Computed values

Crystal & Symmetry & Method & Magnetic moment [μB/atom] \\
\hline
copper(I) dichromate & C2/c & r²SCAN+U & 0.00 \\
ordered Ba$_{0.5}$Sr$_{0.5}$FeO$_{3}$ & P4/mmm & r²SCAN+U & 0.80 \\